## NbZrB₄ in Immm
PBEsol+DMFT results
electronic heat capacity coefficient γ: 3.876 mJ/(mol K²)

## WC-type RuB
PBEsol+DMFT results
electronic heat capacity coefficient γ: 1.362 mJ/(mol K²)

## CrCoNi3 in Cm
PBEsol+DMFT results
electronic heat capacity coefficient γ: 36.340 mJ/(mol K²)

## NiInSe₂ in P6̄m2
PBEsol+DMFT results
electronic heat capacity coefficient γ: 7.668 mJ/(mol K²)

## ordered Ta₀.₂₅Nb₀.₇₅O₂(001) surface in Immm, film thickness 3.5 Å
PBEsol+DMFT results
electronic heat capacity coefficient γ: 10.896 mJ/(mol K²)

## HfTiCN in I41md, on the lattice of HfZrCN
PBEsol+DMFT results
electronic heat capacity coefficient γ: 3.844 mJ/(mol K²)

## PtRu in P4/mmm
PBEsol+DMFT results
electronic heat capacity coefficient γ: 7.162 mJ/(mol K²)

## Ni₄GdAs₂(100) surface in P4₂/mnm, film thickness 7.2 Å
PBEsol+DMFT results
electronic heat capacity coefficient γ: 37.492 mJ/(mol K²)

## Ni₂BaSbAs in I4mm
PBEsol+DMFT results
electronic heat capacity coefficient γ: 9.575 mJ/(mol K²)

## Pd3Zn in Pmmm
PBEsol+DMFT results
electronic heat capacity coefficient γ: 3.056 mJ/(mol K²)

## Co₂CaSiSb in I4mm
PBEsol+DMFT results
electronic heat capacity coefficient γ: 11.610 mJ/(mol K²)

## Fe₄RuTa in F4̄3m
PBEsol+DMFT results
electronic heat capacity coefficient γ: 84.06 mJ/(mol K²)